formula, symmetry, case, functional, Seebeck coefficient at 300 K (doping 1e+18 per cm³) [μV/K], Seebeck coefficient at 300 K (doping 1e+19 per cm³) [μV/K], Seebeck coefficient at 300 K (doping 1e+20 per cm³) [μV/K], Seebeck coefficient at 300 K (doping 1e+21 per cm³) [μV/K]
1T-ZrTe2, P-3m1, electrons, HSE06 + spin-orbit coupling, -16, -16, -18, -27